Calculated properties

Task: estimate the PBE result for NaLiTe2 (P6_3/mmc).
Answer: cell volume V 230.3 Å³ and number of atoms in the cell 8

Q: What does HSE06 give for Sn2ZnN (P63/mmc)?
A: The cell volume V is 144.5 Å³ and the number of formula units Z is 2.

Q: What does r2SCAN give for AgCuSnTe3 (P21/m)?
A: The cell volume V is 318.9 Å³ and the number of formula units Z is 2.

Task: estimate the r2SCAN+D4 result for 1T-GeS2 (P-3m1).
Answer: cell volume V (3 atoms) 59.76 Å³